DFT results

L21 GdPd2In | HSE06 (remark: other calculations of this phase find no net moment) | magnetic moment per formula unit 7.31 μB
L11 NiCu [R-3m] | OFR2 (remark: the magnetic order is undecided) | magnetic moment per formula unit 0.00 μB
FeTe [Cmme] | r2SCAN | magnetic moment per formula unit 0.00 μB
TiTaMnIr [F-43m] | PBEsol | magnetic moment per formula unit 0.18 μB
CsMnO4 [F-43m] | r2SCAN | magnetic moment per formula unit 0.00 μB
Li2ZnSnSe4 [Pc] | r²SCAN+rVV10 | magnetic moment per formula unit 0.00 μB
Ho2IrGa3 [Cm] | r2SCAN (remark: 4f moments left out) | magnetic moment per formula unit 0.00 μB
Cu4Cr3NiO8 [C2/m] | PBE+U (remark: another spin order may be lower) | magnetic moment per formula unit 2.00 μB